Simulation summary

Crystal & Symmetry & Functional & Remark & Total magnetic moment [μB per formula unit] \\
\hline
Fe3Sn & P63/mmc & LDA (VWN) & - & 6.38 \\
BaMg4Ge3 & P4/mmm & DFT (r2SCAN) & - & 0.00 \\
Sc12RuIn3 & P4/mmm & DFT (r2SCAN) & - & 5.47 \\
anti-Ruddlesden-Popper Sr4Sb2O & I4/mmm & r²SCANh & - & 0.00 \\
LaF3 & P6_3/mmc & DFT (r2SCAN) & - & 0.00 \\
NiPO4 & Cmcm & r²SCAN+U & - & 2.65 \\
RbPuCO5 & P6_3/mmc & DFT (PBEsol) & another spin order may be lower & 3.00 \\
Co13Ga3 & Amm2 & DFT (r2SCAN) & - & 21.42 \\
CuAl2O4 spinel & - & DFT (PBE) & - & 1.00 \\
ScHfAsTe & R3m & DFT (r2SCAN) & - & 0.00 \\
RbNaCaCl4 & P4_122 & r²SCAN+rVV10 & - & 0.00 \\
L10 MnPt & - & LAK & doubtful: it relaxed to a cell whose proportions differ from the given one's by over 8% & 0.00 \\